ScY3O6 (R-3) (pair: Sc Y) was studied in PET-MAD, in a cluster expansion on structures that the potential relaxed and DFT didn't, where its disordering temperature by a learned potential's cluster expansion equals 2750 K, its share of antisites at 1000 K by a learned potential's cluster expansion equals 6.0 % and its ordering energy by a learned potential's cluster expansion equals 58 meV per atom.